Calculated properties

When MgLa₁₄Ca (space group #123) is calculated with DFT (r2SCAN), the relative change in magnetic moment per unit volumetric strain, (dM/M)/(dV/V) is 2.07 and the bulk modulus under hydrostatic loading is 21.0 GPa.
When FeCo2PtN (space group P4/mmm) is calculated with DFT (r2SCAN), the relative change in magnetic moment per unit volumetric strain, (dM/M)/(dV/V) is 0.32 and the bulk modulus under hydrostatic loading is 234 GPa.